Q: What does vdW-DF-C09 give for Li3As in Fm-3m?
A: The unit-cell volume (16 atoms) is 231.5 Å³ and the volume per atom is 14.47 Å³.

Task: estimate the LAK result for VMo2 in P-3m1.
Answer: cell volume V (3 atoms) 46.36 Å³

Task: estimate the CHGNet 0.3.0 (machine-learned potential) result for palladium in Fd-3m, no. 227.
Answer: cell volume 395.6 Å³ and number of atoms in the cell 24

Task: estimate the r2SCAN+rVV10 result for Cu4BiO4 in I4/mmm, no. 139.
Answer: conventional cell volume 214.7 Å³ and number of formula units Z 2